Calculated properties

When K2WO4 (C2/m) is calculated with r2SCAN, the unit cell volume is 511.3 Å³, the number of atoms in the cell is 28 and the volume per atom is 18.26 Å³.

When Ba4ZnScRuMoO12 (Pmmn, #59) is calculated with r2SCAN+U+rVV10, the unit cell volume is 531.2 Å³ and the number of atoms in the cell is 40.

We ran PET-OMAD-S (machine-learned potential) on Hf2CAs (R-3m) and found that its cell volume (hexagonal axes, 12 atoms) is 185.9 Å³ and its volume per atom is 15.49 Å³.

We ran PBE+D3(BJ) on NaInBr4 (P3m1, #156) and found that its unit cell volume is 165.4 Å³ and its number of atoms in the cell is 6.